First-principles data

r2SCAN+U gives Ca2TiReO6 (P21/m) a net magnetic moment of 0.00 μB/atom.
r²SCAN gives Ca2Co2Ge2C (C2/m) a net magnetic moment of 0.00 μB/atom.
r²SCAN predicts that Fe6PdPt (Cmmm) has a net magnetic moment of 2.30 μB/atom.
r²SCAN predicts that Ta11CoSi4 (P-1) (remark: the magnetic order is undecided) has a net magnetic moment of 0.09 μB/atom.
r²SCAN gives NaAgXeO2 (P2_1/c) a net magnetic moment of 0.00 μB/atom.
r2SCAN+rVV10 gives K2NpSe3 (C2/m) a net magnetic moment of 0.00 μB/atom.
r2SCAN+rVV10 gives Cs3LiNp3Se8 (R-3m) a net magnetic moment of 0.00 μB/atom.
r2SCAN+rVV10 predicts that Ba8AuP5 (I-4) has a net magnetic moment of 0.00 μB/atom.
r²SCAN predicts that Ba3IrN3 (P6_3/m) has a net magnetic moment of 0.00 μB/atom.
r²SCAN gives Os2Al3 (I4/mmm) a net magnetic moment of 0.00 μB/atom.
r²SCAN predicts that KN2 (C2/m) has a net magnetic moment of 0.00 μB/atom.
r²SCAN gives MgSc2O4 (Fd-3m) a net magnetic moment of 0.00 μB/atom.
r²SCAN predicts that Y3CoCu2 (Pnma) has a net magnetic moment of 0.00 μB/atom.
r2SCAN+rVV10 predicts that CaSbS2Br (C2/m) has a net magnetic moment of 0.00 μB/atom.
r²SCAN gives BaMg2BiSb (P3m1) a net magnetic moment of 0.00 μB/atom.
r2SCAN+rVV10 gives Cs4Cd5PdS8 (C2) a net magnetic moment of 0.00 μB/atom.